DFT results

Within ωB97X, the lead mercury tin selenide Pb₂HgSn₃Se₆ in C2/m ([010] axis strained by -3%, remaining dimensions unchanged) is found to have a calculated band gap of 4.22 eV.
the manganese iron sulfide Mn₃FeS₆ in R3̄ was studied in HSE06, where its calculated band gap equals 0.00 eV.
Mo2Te3Se in Pm was studied in r²SCAN+rVV10, where its calculated band gap equals 0.00 eV.
Within HSE06, the scandium gallium aluminum oxide ScGa₂AlO₆ in C2/c is found to have a calculated band gap of 5.00 eV.
Co3Cr(PO4)4 in Pm was studied in HSE06, where its calculated band gap equals 2.38 eV.
the platinum hafnium oxide PtHfO₄ in Pmn2₁ was studied in HSE06, where its calculated band gap equals 2.71 eV.
Within HSE06, the thallium calcium titanium chloride TlCaTiCl₆ in C2/c is found to have a calculated band gap of 2.62 eV.
Mg₃(BO₃)₂ in R3̄c was studied in HSE06, where its calculated band gap equals 5.95 eV.
scheelite-type NaLaMo₂O₈ in I4̄ was studied in r2SCAN, where its calculated band gap equals 3.94 eV.
Within HSE06, KScGe₂O₆ in C2/c is found to have a calculated band gap of 5.61 eV.
Sc₂Se₂Te in Immm was studied in QSGW, where its calculated band gap equals 1.63 eV.
Within r²SCAN+rVV10, the cesium rhodium oxide Cs₃RhO₃ in Cmcm is found to have a calculated band gap of 1.03 eV.
ScSnIO₆ in P312 (biaxially strained by +2.4% in the (0001) plane, cell otherwise fixed) was studied in r2SCAN, where its calculated band gap equals 1.69 eV.
Within HSE06, the scandium selenide Sc₂Se₃ in R3̄c (using the Sc₂S₃ cell parameters) is found to have a calculated band gap of 1.64 eV. In experiments on unstrained Sc2Se3 (Fddd), the band gap is 2.13 eV.
Within HSE06, Ba2GeO4 in P21/c is found to have a calculated band gap of 5.83 eV.
Within HSEsol, the (100) surface of Sr2In2O5 in C2/m (4.8 Å film) is found to have a calculated band gap of 2.31 eV.